AcPuTe<sub>2</sub> (R-3m, no. 166)
functional: r2SCAN+rVV10
N(E<sub>F</sub>) including spin-orbit coupling: 0.89 per eV per atom

Sb<sub>3</sub>As (Pmm2, no. 25)
functional: r2SCAN+rVV10
N(E<sub>F</sub>) including spin-orbit coupling: 0.09 per eV per atom